First-principles data

PBEsol gives cubic AlCu$_2$Ru (space group F$\bar{4}$3m) a Drude ħω_p (rms average over x, y and z) of 4.744 eV, a directionally averaged resistivity–mean free path product of 13.21 10⁻¹⁶ Ω m² and a VRH Poisson's ratio of 0.357.
PBE gives fcc Ca (space group Fm$\bar{3}$m) ((111) in-plane biaxial strain of +2%) (remark: doubtful) a Drude ħω_p (rms average over x, y and z) of 4.543 eV and a Drude ħω_p (ab-plane component) of 4.786 eV.
PBEsol gives antiperovskite AlLa$_3$N (in the unit cell of La$_3$InN) a Drude ħω_p (rms average over x, y and z) of 3.652 eV, a directionally averaged resistivity–mean free path product of 18.48 10⁻¹⁶ Ω m², a VRH Poisson's ratio of 0.231, a longitudinal wave velocity of the polycrystalline aggregate of 4.594 km/s, a transverse wave speed c$_T$ in a polycrystalline solid of 2.718 km/s and a Debye temperature from elastic constants of 302.6 K.
r²SCAN predicts that LiGa (space group Fd-3m) has a Drude ħω_p (rms average over x, y and z) of 1.990 eV and a directionally averaged resistivity–mean free path product of 77.52 10⁻¹⁶ Ω m².
PBEsol gives CsCl-type SiOs a Drude ħω_p (rms average over x, y and z) of 6.161 eV, a directionally averaged resistivity–mean free path product of 15.93 10⁻¹⁶ Ω m², a VRH Poisson's ratio of 0.302, a longitudinal wave velocity of the polycrystalline aggregate of 5.907 km/s, a transverse wave speed c$_T$ in a polycrystalline solid of 3.144 km/s and a Debye temperature from elastic constants of 449.0 K.
PBEsol predicts that trigonal Nb$_2$C (space group P$\bar{3}$m1) (under 3 GPa) (remark: doubtful) has a Drude ħω_p (rms average over x, y and z) of 3.392 eV, a Drude ħω_p (ab-plane component) of 3.351 eV and a c-axis Drude plasma frequency of 3.473 eV.
PBEsol predicts that cubic CuAgCoMo (space group F$\bar{4}$3m) has a Drude ħω_p (rms average over x, y and z) of 3.216 eV, a directionally averaged resistivity–mean free path product of 10.95 10⁻¹⁶ Ω m² and a VRH Poisson's ratio of 0.416.